Simulation summary

We ran r2SCAN meta-GGA on YLa₄S₅ (I4/m, tetragonal) and found that its per-atom electron population of the occupied La(5d) states is 2.1, its per-atom electron population of the occupied La(4f) states is 0.2, its occupied La 4f band center relative to the Fermi level is -2.45 eV, its per-atom electron population of the occupied Y(4d) states is 1.9, its per-atom electron population of the occupied S(3p) states is 4.5 and its occupied S 3p band center relative to the Fermi level is -4.81 eV.
We ran r2SCAN+U on PdFe₂MgO₆ (R3, rhombohedral) and found that its per-atom electron population of the occupied Fe(3d) states is 5.6, its occupied Fe 3d band centre relative to the VBM is -5.72 eV, its per-atom electron population of the occupied Pd(4d) states is 7.9, its occupied Pd 4d band centre relative to the VBM is -3.66 eV, its per-atom electron population of the occupied O(2p) states is 5.1 and its occupied O 2p band centre relative to the VBM is -2.92 eV.